Calculated properties

- Zr10AuBi6 (space group P-31m): DFT (r2SCAN) ρλ along the worst axis 37.9 ×10⁻¹⁶ Ω m²